compound	symmetry	theory	result
Cu2VS4	P-42m, no. 111	LDA	unit cell volume 133.3 Å³; number of formula units Z 1; volume per atom 19.04 Å³
L12 YAl3	-	r²SCAN	volume of the conventional unit cell (4 atoms) 76.44 Å³